ReV₂LiO₉ (P2) by r²SCAN => D_calc 3.88 g cm⁻³, energy relative to the most stable decomposition products 104 meV atom⁻¹, atomization energy per atom 5.54 eV/atom
LiSc2CoC4 (Immm) by r²SCAN => D_calc 4.01 g cm⁻³, atomization energy per atom 5.87 eV/atom, Fermi-level density of states 0.242 per eV per atom
HfMnO₃ (Pnma) by r²SCAN => D_calc 8.02 g cm⁻³, energy relative to the most stable decomposition products 57 meV atom⁻¹, atomization energy per atom 6.61 eV/atom
TlIO₃ (R3m) by r²SCAN+rVV10 => D_calc 7.08 g cm⁻³, energy relative to the most stable decomposition products -3 meV atom⁻¹, atomization energy per atom 3.08 eV/atom; vs lab value: density = 6.8 g/cm³ (trigonal)
Cu₆Zr₂P₅ (R3̄m) by r²SCAN => D_calc 6.13 g cm⁻³, energy relative to the most stable decomposition products 4 meV atom⁻¹, atomization energy per atom 4.60 eV/atom, Fermi-level density of states 0.17 per eV per atom
Ag₃LiCl₄ (Pm3̄m) by PBEsol => D_calc 4.976 g cm⁻³, average nearest-neighbour interatomic distance 2.701 angstrom, a-axis lattice constant 5.402 angstrom, average distance from Ag to its 6 nearest neighbors 2.701 angstrom, average distance from Li to its 6 nearest neighbors 2.701 angstrom
Cu₄KSe₃ (P4/mmm) by r²SCAN+rVV10 => D_calc 5.80 g cm⁻³, energy relative to the most stable decomposition products 14 meV atom⁻¹, atomization energy per atom 3.64 eV/atom, Fermi-level density of states 0.36 per eV per atom
Au₂Pt₃Ba (P6/mmm) by r²SCAN => D_calc 15.22 g cm⁻³, atomization energy per atom 4.88 eV/atom, Fermi-level density of states 0.60 per eV per atom
Ir₄ErB₄ (P2/c) by PBE => D_calc 14.09 g cm⁻³, Fermi-level density of states 0.26 per eV per atom
layered Li2MnO3 (C2/m) by r²SCAN => D_calc 3.95 g cm⁻³, energy relative to the most stable decomposition products -83 meV atom⁻¹, atomization energy per atom 4.74 eV/atom; vs lab value: density = 3.9 g/cm³ (monoclinic)
UCuRbS₃ (Cmcm) by r²SCAN => D_calc 5.29 g cm⁻³, atomization energy per atom 4.67 eV/atom
Cr₃InS₆ (C2/m) by r²SCAN+rVV10 => D_calc 4.10 g cm⁻³, atomization energy per atom 4.16 eV/atom
Nb₂ZrGe₂ (P4/mbm) by r²SCAN => D_calc 8.01 g cm⁻³, energy relative to the most stable decomposition products 96 meV atom⁻¹, atomization energy per atom 5.89 eV/atom, Fermi-level density of states 0.26 per eV per atom
TlMoBr4 (C2) by rev-vdW-DF2 => D_calc 5.81 g cm⁻³, energy relative to the most stable decomposition products 46 meV atom⁻¹
Ti₂ZrO₃ (P6̄2m) by r²SCAN+rVV10 => D_calc 5.97 g cm⁻³, energy relative to the most stable decomposition products 51 meV atom⁻¹, atomization energy per atom 6.92 eV/atom, Fermi-level density of states 0.07 per eV per atom
Fe5Al4 (I4/mmm) by r²SCAN => D_calc 5.53 g cm⁻³, energy relative to the most stable decomposition products 68 meV atom⁻¹, atomization energy per atom 4.36 eV/atom, Fermi-level density of states 0.49 per eV per atom